Calculated properties

1. Li2SrTa2O7 (I4/mmm): MACE-MPA-0+D3(BJ) (machine-learned potential) unit cell volume (24 atoms) 288.6 Å³
2. Sn$_2$SiGe$_3$ (P3m1, no. 156): DFT (r2SCAN) unit cell volume 157.8 Å³, number of formula units Z 1
3. PbZnSe$_2$ (P-6m2, no. 187): rVV10 unit cell volume 252.9 Å³, number of atoms in the cell 8
4. Zr3N (P6322): DFT-LDA unit cell volume (Z = 2) 139.2 Å³, volume per atom 17.40 Å³
5. Ni$_5$CuBi$_2$ (Amm2, no. 38): revPBE unit cell volume (Z = 2) 245.6 Å³, volume per atom 15.35 Å³
6. Sr$_2$Ag$_4$ZnGe$_3$ (P-4m2, no. 115): PET-OMAD-S (machine-learned potential) unit cell volume (10 atoms) 208.9 Å³
7. HfNbSn (Fmm2, no. 42): DFT (PBEsol) (remark: doubtful: it relaxed to a cell whose proportions differ from the given one's by over 8%) unit cell volume 238.0 Å³, number of atoms in the cell 12, volume per atom 19.83 Å³
8. Sn$_2$S (P6$_3$/mmc, no. 194): hybrid DFT (HSE06) unit cell volume 145.1 Å³, number of formula units Z 2
9. GeSiO$_4$ (P2/c, no. 13): PET-OMAD-S (machine-learned potential) unit cell volume 101.4 Å³, number of formula units Z 2
10. MgZnGa (P63mc): DFT (r2SCAN) unit cell volume (6 atoms) 104.8 Å³, volume per atom 17.47 Å³
11. Bi$_2$Te (P-3m1, no. 164): DFT (r2SCAN) unit cell volume 101.9 Å³, number of atoms in the cell 3
12. Y2Sc2InN5 (R3m): DFT (r2SCAN) unit cell volume (hexagonal axes) 389.1 Å³, number of atoms in the cell 30